Task: estimate the PET-OMAD-S (machine-learned potential) result for cubic Pt7Ge in Fm-3m, no. 225.
Answer: volume of the conventional unit cell (Z = 4) 479.4 Å³ and volume per atom 14.98 Å³

Q: What does DFT (r2SCAN) give for K2HfF6 in Fm-3m?
A: The volume of the conventional unit cell (Z = 4) is 615.6 Å³ and the volume per atom is 17.10 Å³.

Q: What does MACE-MPA-0 (machine-learned potential) give for tetragonal MnCuZnAl in P4mm, no. 99?
A: The volume of the conventional unit cell is 52.76 Å³, the number of atoms in the cell is 4 and the volume per atom is 13.19 Å³.

Task: estimate the DFT (PBEsol) result for YGaAlN3 in I4mm.
Answer: volume of the conventional unit cell (12 atoms) 133.5 Å³ and volume per atom 11.13 Å³

Q: What does DFT (PBE) give for monoclinic Pd2Pt2GeSi3 in Pm, no. 6?
A: The volume of the conventional unit cell is 124.7 Å³, the number of formula units Z is 1 and the volume per atom is 15.59 Å³.

Q: What does DFT (PBEsol) give for ZnInGaTe4 in I-4?
A: The volume of the conventional unit cell (14 atoms) is 434.6 Å³.

Q: What does DFT (PBEsol) give for orthorhombic FeCo2Ni5 in Cmmm, no. 65?
A: The volume of the conventional unit cell (Z = 2) is 167.8 Å³.

Q: What does DFT (PBEsol) give for trigonal SrLaCu2As2 in P-3m1, no. 164?
A: The volume of the conventional unit cell is 127.2 Å³, the number of formula units Z is 1 and the volume per atom is 21.20 Å³.

Q: What does PET-OMat-S (machine-learned potential) give for rhombohedral ordered Zn0.5Cd0.5Te in R3m, no. 160?
A: The volume of the conventional unit cell (hexagonal axes, 12 atoms) is 394.7 Å³.

Task: estimate the N12 result for monoclinic Hg3Se2Te in Cm, no. 8.
Answer: volume of the conventional unit cell 377.9 Å³, number of formula units Z 2 and volume per atom 31.49 Å³

Q: What does r2SCAN+D3(BJ)-ATM give for monoclinic ScIBr in P21/m, no. 11?
A: The volume of the conventional unit cell is 181.2 Å³, the number of formula units Z is 2 and the volume per atom is 30.21 Å³.

Task: estimate the DFT (r2SCAN) result for cubic ordered AlSb0.75As0.25 in P-43m, no. 215.
Answer: volume of the conventional unit cell 222.2 Å³ and number of atoms in the cell 8

Task: estimate the hybrid DFT (HSE06) result for CsNaZnS2 in I-4m2.
Answer: volume of the conventional unit cell 261.5 Å³ and number of atoms in the cell 10

Q: What does r2SCAN+U give for Ba16Sc7TiMo8O48 in Fmm2?
A: The volume of the conventional unit cell (320 atoms) is 4390 Å³.

Task: estimate the PET-OMAD-S (machine-learned potential) result for Ti2V2CN in C2/m.
Answer: volume of the conventional unit cell (24 atoms) 273.8 Å³

Q: What does DFT (LDA) give for trigonal Ge2Al2Te5 in P-3m1, no. 164?
A: The volume of the conventional unit cell is 233.8 Å³ and the number of formula units Z is 1.